Task: estimate the r2SCAN meta-GGA result for Cs6CaF8 (cesium calcium fluoride) [R-3].
Answer: formation enthalpy -3.1 eV per atom

Task: estimate the HSE06 hybrid DFT result for Fr2RbTlBr6 (francium rubidium thallium bromide) [Fm-3m].
Answer: calculated direct gap E_g^dir 2.75 eV, calculated band gap with SOC 2.63 eV and calculated SOC-corrected minimum direct gap 2.65 eV

Task: estimate the r²SCAN+rVV10 with HSE06 band edges result for a ScPd3(100) contact on InP(110) (remark: this method failed a lab check: a barrier's change between two metals on one substrate).
Answer: Φ_Bn 0.29 eV and Φ_Bp 1.09 eV

Q: What does DFT (PBEsol) give for the Y-Ag-Ga compound Y3AgGa2 [P4/mmm]?
A: The lowest zone-center optical phonon frequency (negative if imaginary) is 73.09 cm-1.

Task: estimate the HSE06 hybrid DFT result for Ce4PaS10 (cerium protactinium sulfide) [I4/m].
Answer: calculated direct gap E_g^dir 1.10 eV

Task: estimate the HSE06+BSE result for delafossite AgAlO2 [R-3m] (at 12 GPa).
Answer: binding energy of the first direct exciton 0.413 eV, lowest bright exciton energy 3.863 eV and refractive index at 589 nm including excitonic effects 2.478

Task: estimate the r²SCAN+rVV10 result for Br8 Ca1 Ge3 [R-3m].
Answer: exfoliation energy per unit area 11.7 meV/Å^2, E_exf 55 meV/atom, monolayer E_vac − E_VBM 6.79 eV and 1L electron affinity 3.91 eV

Task: estimate the r²SCAN+rVV10 with HSE06 band edges result for Ta on Hf's site in 1T-HfSe2 [P-3m1].
Answer: no-phonon line energy for hole trapping by the defect in charge state 0 0.78 eV, lattice relaxation energy for hole capture by the 0 charge state 0.22 eV, vertical emission energy for radiative hole capture by the 0 state 0.56 eV and full width at half maximum of the emission band at 300 K for hole capture at charge 0 0.25 eV

Q: What does r²SCAN with HSE06 band edges give for a native vanadium interstitial in ε-silver vanadium oxide (remark: further charges may be stable)?
A: The unpaired electron number in the q = +5 state is 0.00, the unpaired electron number in the q = +4 state is 1 and the unpaired electron number in the q = +3 state is 0.00.

Task: estimate the BEEF-vdW result for the Y-Ru-In compound Y3Ru2In [P4/mmm].
Answer: lowest zone-center optical phonon frequency (negative if imaginary) 65.59 cm-1

Task: estimate the r2SCAN meta-GGA result for Ta2CuSi (tantalum copper silicide) [Amm2].
Answer: average atomic basin volume of tantalum from Bader analysis 15.1 Å^3, average atomic basin volume of copper from Bader analysis 14.1 Å^3 and average atomic basin volume of silicon from Bader analysis 15.7 Å^3

Q: What does r²SCAN shifted to the HSE06 gap give for lanthanum scandium gallium garnet (La3Sc2Ga3O12) [Ia-3d]?
A: The absorption threshold for vertical transitions at α = 10 μm⁻¹ is 6.68 eV, the direct absorption coefficient at 589 nm is 0.00 per μm and the η_max of an ideal 0.5 μm thick solar cell (direct transitions only) is 0.0 %.

Task: estimate the r2SCAN meta-GGA result for the Sc-Ir-Pd compound Sc3Ir2Pd [P4/mmm].
Answer: rigidity modulus 64.6 GPa, Young's modulus (Y) 170 GPa, Poisson's ratio (μ) 0.32, ρ_calc 10.2 g/cm3, bulk modulus (K) 155 GPa and A^U 0.26

Task: estimate the r²SCAN+rVV10 result for NaPb14GdTe24 (sodium lead gadolinium telluride) [P1] (remark: the magnetic order is undecided).
Answer: net spin moment 0.2 μ_B/atom

Q: What does r2SCAN meta-GGA give for Hf2NiGe [P21/m]?
A: The interband contribution to ε_2 at 0.5 eV is 76, the interband contribution to ε_2 at 0.75 eV is 48, the interband contribution to ε_2 at 1 eV is 26, the interband contribution to ε_2 at 1.25 eV is 19, the interband contribution to ε_2 at 1.5 eV is 18 and the interband contribution to ε_2 at 2 eV is 15.

Task: estimate the HSE06 with spin–orbit coupling result for electron carriers in Ge1 O3 Ti1 [I4/m].
Answer: S (900 K, doping 1e+18 cm⁻³) -647 μV/K, S (900 K, doping 1e+19 cm⁻³) -449 μV/K, S (900 K, doping 1e+20 cm⁻³) -254 μV/K and S (900 K, doping 1e+21 cm⁻³) -72 μV/K